Computed values

monoclinic MnFeSi2O6 (space group C2/c), for T = 600 K by r2SCAN+U -> cubic-to-harmonic force ratio in percent at classical thermal displacements 20, four-phonon percentage of the total scattering rate of heat-carrying phonons 17, Wigner coherence term as a percentage of total κ_L 30
monoclinic Ba2ZnGeO (space group P21/m), for T = 300 K by r2SCAN+rVV10 -> cubic-to-harmonic force ratio in percent at classical thermal displacements 23, four-phonon percentage of the total scattering rate of heat-carrying phonons 13, Wigner coherence term as a percentage of total κ_L 10
CuAlTeS (space group Cc), at 300 K by r²SCAN -> cubic-to-harmonic force ratio in percent at classical thermal displacements 20, four-phonon percentage of the total scattering rate of heat-carrying phonons 11, Wigner coherence term as a percentage of total κ_L 1
pseudocubic Si3P4 (space group P-43m), at 300 K by r²SCAN -> cubic-to-harmonic force ratio in percent at classical thermal displacements 15, four-phonon percentage of the total scattering rate of heat-carrying phonons 4, Wigner coherence term as a percentage of total κ_L 0.00
trigonal CsCu3O2 (space group P-3m1), for T = 300 K by r²SCAN -> cubic-to-harmonic force ratio in percent at classical thermal displacements 23, four-phonon percentage of the total scattering rate of heat-carrying phonons 19, Wigner coherence term as a percentage of total κ_L 11
K3PS4 (space group Pnma), at 300 K by r2SCAN+rVV10 -> cubic-to-harmonic force ratio in percent at classical thermal displacements 20, four-phonon percentage of the total scattering rate of heat-carrying phonons 17, Wigner coherence term as a percentage of total κ_L 40
trigonal Cs2TcF6 (space group P-3m1), for T = 300 K by r²SCAN -> cubic-to-harmonic force ratio in percent at classical thermal displacements 21, four-phonon percentage of the total scattering rate of heat-carrying phonons 29, Wigner coherence term as a percentage of total κ_L 18
tetragonal YIn(AsO4)2 (space group I-4m2), for T = 600 K by r²SCAN -> cubic-to-harmonic force ratio in percent at classical thermal displacements 20, four-phonon percentage of the total scattering rate of heat-carrying phonons 14, Wigner coherence term as a percentage of total κ_L 21
orthorhombic BaGaF5 (space group P212121), for T = 300 K by r²SCAN -> cubic-to-harmonic force ratio in percent at classical thermal displacements 20, four-phonon percentage of the total scattering rate of heat-carrying phonons 11, Wigner coherence term as a percentage of total κ_L 28
MgGe(PO4)2 (space group C2/m), at 600 K by r²SCAN -> cubic-to-harmonic force ratio in percent at classical thermal displacements 17, four-phonon percentage of the total scattering rate of heat-carrying phonons 13, Wigner coherence term as a percentage of total κ_L 13
baddeleyite-type TiO2, for T = 600 K by r²SCAN -> cubic-to-harmonic force ratio in percent at classical thermal displacements 17, four-phonon percentage of the total scattering rate of heat-carrying phonons 9, Wigner coherence term as a percentage of total κ_L 22
rhombohedral RbTmO2 (space group R-3m), for T = 300 K by r²SCAN -> cubic-to-harmonic force ratio in percent at classical thermal displacements 18, four-phonon percentage of the total scattering rate of heat-carrying phonons 13, Wigner coherence term as a percentage of total κ_L 1